## Y3Rh2AuZn3 (P-62m)
r2SCAN results
color coordinate L*: 78
CIE a*: 3
b* value: -1
C* (CIELAB color): 3

## As1 La1 Ni1 (P6_3/mmc)
r2SCAN results
compression modulus: 102 GPa

## Co1 In1 Ir1 Ti1 (F-43m)
r2SCAN results
largest magnetic moment from the spin density integrated over an atomic sphere: 1.59 Bohr magnetons

## AlGaAs2 (100) [zincblende (110)] on top of cubic CdS (110)
r2SCAN+rVV10 with dielectric-dependent hybrid r2SCAN band edges results
remark: not checked against measurements
valence band offset (film relative to the substrate): 1.45 eV
conduction band offset (film relative to the substrate): 0.71 eV

## La3 Pt3 Zn1 (Cmcm)
r2SCAN results
electric field gradient V_zz at Zn: 10.2 ×10²¹ V/m²
Zn-site field-gradient asymmetry parameter: 0.24
magnitude of e²qQ/h at the Zn site: 30.0 MHz
highest nuclear quadrupole resonance frequency of zinc: 8.91 MHz

## ordered Cs0.5Rb0.5MgP (P4mm)
PBEsol+D3(BJ) results
computed band gap: 1.42 eV

## Bi3 O6 Sc1 (R-3), O vacancy defect, Wyck. 18f, x/a = 0.05, y/b = 0.2, z/c = 0.39
HSE06 results
remark: further charges may be stable
(2+/0) defect level above the top of the valence band: 2.10 eV
(2+/0) defect level below the bottom of the conduction band: 1.36 eV

## Rh2 Ta5 (I4/mmm)
PBEsol results
elastic constant C33: 289.9 GPa
elastic constant C44: 80.23 GPa
Voigt-Reuss-Hill Poisson ratio ν_VRH: 0.354
v_L (polycrystal): 4.453 km/s
polycrystalline shear wave velocity: 2.115 km/s
θ_D from the mean sound velocity: 277.7 K

## In6 N8 Sn1 Zn1 (P-42m)
PET-OMat-S (machine-learned potential) results
lowest optical-branch frequency at the BZ center (negative for an imaginary mode): 89.02 cm^-1
mean κ_lat (T = 300 K): 39.93 W/(m·K)
κ_lat ⊥ c at 300 K: 40.48 W/(m·K)
c-axis lattice thermal conductivity at 300 K: 38.83 W/(m·K)
mean κ_lat of the monoisotopic crystal at T = 300 K: 41.44 W/(m·K)

## Au2 Ir2 Ni1 (R-3m)
r2SCAN+rVV10 results
remark: doubtful: it includes the strain energy of another functional's geometry
ΔH_f: 0.23 eV atom⁻¹

## CrHP2O7·7H2O (P-1)
r2SCAN+U+rVV10 results
electric field gradient V_zz at Cr: 0.59 ×10²¹ V/m²
Cr-site field-gradient asymmetry parameter: 0.52
magnitude of e²qQ/h at the Cr site: 2.15 MHz
highest nuclear quadrupole resonance frequency of chromium: 1.12 MHz

## P1 Pd1 Sr1 (P-6m2)
r2SCAN results
Pd–P nearest-neighbor distance: 2.39 Å
Sr–P nearest-neighbor distance: 3.27 Å